DFT results

MACE-MPA-0 (machine-learned potential) run on ScBS3 [R-3c] finished: volume of the conventional unit cell (hexagonal axes) = 578.1 Å³, number of formula units Z = 6
rMS-RPBEl run on Zr4PtAg [P4/mmm] finished: unit cell volume = 124.1 Å³, number of atoms in the cell = 6